Calculated properties

crystal & space group & functional & result \\
\hline
Ba4BiAs2 & I-42d & r2SCAN+rVV10 & principal EFG component Vzz at the Ba site -6.70 ×10²¹ V/m²; barium electric field gradient (EFG) asymmetry parameter 0.56; abs(CQ) for Ba 38.3 MHz; highest ν_NQR(Ba) 20.1 MHz; principal EFG component Vzz at the Bi site 1.80 ×10²¹ V/m²; bismuth electric field gradient (EFG) asymmetry parameter 0.00 \\
Sr3GaN3 & P63/m & fully quasi-harmonic phonons in HSE06 (with r2SCAN's k-mesh correction) & directionally averaged coefficient of linear thermal expansion at 300 K from HSE06 within the full quasiharmonic approximation 13.3 ppm/K \\
MgCdSnO4 & Imma & r2SCAN+SOC & electronic band gap at the r2SCAN+SOC level 2.23 eV \\
C12H17ClN2OS & P-1 & r2SCAN+rVV10 shifted to the HSE06 gap & direct absorption onset at α = 1 μm⁻¹ 4.51 eV; computed optical absorption onset relative to Eg 0.03 eV; direct absorption onset at α = 10 μm⁻¹ 4.53 eV; α_dir(589 nm) 0.00 per μm; η_max of an ideal 0.5 μm thick solar cell (direct transitions only) 0.0 % \\
PdRhVS4 & Imma & r²SCAN & number of 3p electrons per sulfur atom in filled states 4.5; occupied S 3p band center relative to the Fermi level -4.03 eV \\
Zr4CoNiAs2 & Pm & r²SCAN & stiffness matrix element C11 279 GPa; stiffness matrix element C12 92.8 GPa; stiffness matrix element C13 82.1 GPa; stiffness matrix element C22 244 GPa; stiffness matrix element C23 111 GPa; stiffness matrix element C33 216 GPa \\
FeScAl(PO4)3 & R3c & r2SCAN+U & ΔHf -2.8 eV/atom \\
P63/mmc Hf(0001) on I23 Bi12SiO20(110) & - & r2SCAN+rVV10 & minimum interfacial distance 1.92 Å; interface dipole potential step ΔV 0.22 eV \\